DFT results

r²SCAN+rVV10 predicts that Ca2LaInSe4 (P2/m) has a heat capacity at constant volume (50 K) of 88.0 J/(mol K), a heat capacity at constant volume (100 K) of 154.4 J/(mol K), a heat capacity at constant volume (200 K) of 186.4 J/(mol K), a heat capacity at constant volume (298 K) of 193.6 J/(mol K), a heat capacity at constant volume (600 K) of 197.6 J/(mol K) and a heat capacity at constant volume (1000 K) of 199.2 J/(mol K).

r²SCAN predicts that AgBi₂RuO₈ (Cmmm, #65) has a heat capacity at constant volume (50 K) of 47 J/(mol K), a heat capacity at constant volume (100 K) of 114 J/(mol K), a heat capacity at constant volume (200 K) of 203 J/(mol K), a heat capacity at constant volume (298 K) of 245 J/(mol K), a heat capacity at constant volume (600 K) of 283 J/(mol K) and a heat capacity at constant volume (1000 K) of 294 J/(mol K).